| compound | symmetry | case | functional | remark | result |
|---|---|---|---|---|---|
| amorphous P10Se80Te10 | - | - | r2SCAN+rVV10 | a learned potential made the glass; this method failed its lab check; its conductivities tend to be low | 600 K thermal conductivity by the Allen-Feldman (AF) method 0.133 W/mK |
| La2Rh3InAs4 | P-4m2 | - | r²SCAN | - | maximum ρλ over the transport axes 39.3 ×10⁻¹⁶ Ω m² |
| BaAg2SnSe4 | I222 | - | r2SCAN + spin-orbit coupling | The undoped crystal's own electrons and holes change the coefficient by 10 μV/K or more up to 10¹⁸ per cm³ at 600 K and up to 10¹⁹ at 900 K, and the second set's often at heavier doping and lower temperature too. Those values hang on the gap, and on giving electrons and holes the same relaxation time. r2SCAN usually makes a gap too narrow. HSE06 gives these bands a gap of 0.88 eV | σ/τ at zero doping and T = 300 K 0.00023 ×10¹⁸ per Ω m s; σ/τ at zero doping and T = 600 K 0.040 ×10¹⁸ per Ω m s; σ/τ at zero doping and T = 900 K 0.28 ×10¹⁸ per Ω m s |
| Cu2MgTiSe4 | I-42m | n-type carriers | r2SCAN + spin-orbit coupling | The undoped crystal's own electrons and holes change the coefficient by 10 μV/K or more up to 10¹⁹ per cm³ at 900 K, and the second set's often at heavier doping and lower temperature too. Those values hang on the gap, and on giving electrons and holes the same relaxation time. r2SCAN usually makes a gap too narrow. HSE06 gives these bands a gap of 1.71 eV | thermoelectric power at room temperature and a carrier density of 1e+18 cm⁻³ -516 μV/K; thermoelectric power at room temperature and a carrier density of 1e+19 cm⁻³ -323 μV/K; thermoelectric power at room temperature and a carrier density of 1e+20 cm⁻³ -162 μV/K; thermoelectric power at room temperature and a carrier density of 1e+21 cm⁻³ -59 μV/K |
| Fe2ZrGa | Fm-3m | - | r²SCAN | - | calculated density 7.61 g cm⁻³; formation energy with respect to competing phases 276 meV/atom; cohesive energy 4.55 eV/atom; Fermi-level density of states 0.76 per eV per atom |
| ZrNiP | P6_3/mmc | - | r²SCAN | - | C_abs/V of a small sphere in water (400–700 nm) 13 μm²/μm³; C_abs/V of a small sphere in water (700–1350 nm) 7.0 μm²/μm³ |
| Zr2ON2 | P1 | - | r²SCAN | - | energy above the convex hull 0.0 meV/atom; cohesive energy 7.16 eV/atom; calculated density 5.76 g cm⁻³ |
| B7P3As2Sb2 | R3m | - | GFN1-xTB (tight binding) | - | computed energy gap 0.80 eV |
| BaMgAsH | P3m1 | - | r²SCAN | - | energy above the convex hull 0.0 meV/atom; cohesive energy 3.23 eV/atom; calculated density 4.38 g cm⁻³ |
| ReTcAlB2 | Cmcm | - | r²SCAN | - | total magnetic moment per atom 0.00 Bohr magnetons per atom |
| Tl2SbBi | F-43m | - | r²SCAN | - | formation energy from the elements 0.13 eV/atom |
| Na3Ga(SO4)3 | R-3 | - | r2SCAN shifted to the HSE06 gap | - | long-wavelength limit of the optical refractive index n∞ 1.57; ε∞ 2.47; n(589 nm) 1.58; double refraction at long wavelengths 0.015; birefringence Δn at 589 nm 0.016; Abbe number 80 |